crystal & space group & system & method & mean ratio of phonon linewidth to phonon frequency at 300 K from the Boltzmann equation with HSE06 force constants [%] & relative coherence contribution to the lattice thermal conductivity at 300 K (BTE, HSE06) [%] \\
\hline
FeO & C2/c & temperature: 300, grain: 1 & Boltzmann equation in the hybrid HSE06 & 4.10 & 4.42 \\
Ni$_2$SiO$_4$ spinel & - & temperature: 300 & Boltzmann equation in the hybrid HSE06 & 1.00 & 1.73 \\